Simulation summary

According to DFT-r2SCAN, Cu2NiO2 (C2/c, #15) has a volume of 12.4 Å³ per atom.

According to DFT-r2SCAN, TaB12 (Fm-3m, #225) has a volume of 7.5 Å³ per atom.